{"compound": "zinc blende indium phosphide", "space_group": "F-43m", "system": "complex of cadmium on the indium site and zinc on the indium site", "method": "HSE06", "remark": "Cd_In–Zn_In(-1) may not be converged", "E_bind ((Cd(In)-Zn(In))^{-1} formed from Cd(In)^{-1} + Zn(In)^{-1} + h⁺, > 0 is attractive) [eV]": 0.03}
{"compound": "m-zirconia", "system": "complex of fluorine on the oxygen site and magnesium on the zirconium site", "method": "HSE06", "remark": "the host may rearrange around F_O–Mg_Zr(+1)", "E_bind ((F(O)-Mg(Zr))^{+1} formed from F(O)^{+1} + Mg(Zr)^{0}, > 0 is attractive) [eV]": 0.47}
{"compound": "beta-gallium oxide", "system": "complex of chlorine on the oxygen site and hafnium on the gallium site", "method": "PBE0", "E_bind ((Cl(O)-Hf(Ga))^{+2} formed from Cl(O)^{+1} + Hf(Ga)^{+1}, > 0 is attractive) [eV]": -0.89}
{"compound": "hexagonal lanthanum oxide", "system": "complex of nitrogen on the oxygen site and nitrogen on the oxygen site", "method": "PBE0", "remark": "N_O–N_O(+4) may not be converged; the host may rearrange around N_O(+2); a level of N_O–N_O may be missing", "E_bind ((N(O)-N(O))^{+4} formed from N(O)^{+2} + N(O)^{+2}, > 0 is attractive) [eV]": 3.75}
{"compound": "bixbyite In2O3", "space_group": "Ia-3", "system": "Zn on In's site next to a vacancy of O", "method": "HSE06", "remark": "the host may rearrange around Zn_In(+1)", "E_bind (Fermi level at the host's own trapped hole's level, > 0 is attractive) [eV]": 0.17}
{"compound": "alpha-gallium nitride", "system": "complex of magnesium on the gallium site and beryllium in an interstitial position", "method": "HSE06", "E_bind (p-type limit, E_F = E_v, > 0 is attractive) [eV]": 1.14, "E_bind (E_F = E_v + E_g/2, > 0 is attractive) [eV]": 1.27, "E_bind (n-type limit, E_F = E_c, > 0 is attractive) [eV]": 1.27, "E_bind (neutral defects, > 0 is attractive) [eV]": 4.33}
{"compound": "4H-silicon carbide", "system": "complex of boron on the carbon site and chlorine on the carbon site", "method": "r2SCAN", "E_bind ((B(C)-Cl(C))^{+2} formed from B(C)^{-1} + Cl(C)^{+3}, > 0 is attractive) [eV]": 1.47, "E_bind ((B(C)-Cl(C))^{+1} formed from B(C)^{-1} + Cl(C)^{+2}, > 0 is attractive) [eV]": 1.09, "E_bind ((B(C)-Cl(C))^{0} formed from B(C)^{-1} + Cl(C)^{+1}, > 0 is attractive) [eV]": 0.80, "E_bind ((B(C)-Cl(C))^{-1} formed from B(C)^{-1} + Cl(C)^{0}, > 0 is attractive) [eV]": 0.42, "E_bind ((B(C)-Cl(C))^{-2} formed from B(C)^{-1} + Cl(C)^{-1}, > 0 is attractive) [eV]": 0.13}
{"compound": "HfZrO4", "space_group": "Pc", "system": "Ga on Hf's site next to Y on Zr's site, an ordered alloy", "method": "PBE0", "E_bind ((Ga(Hf)-Y(Zr))^{0} formed from Ga(Hf)^{0} + Y(Zr)^{0}, > 0 is attractive) [eV]": 1.26, "E_bind ((Ga(Hf)-Y(Zr))^{-2} formed from Ga(Hf)^{-1} + Y(Zr)^{-1}, > 0 is attractive) [eV]": -0.06}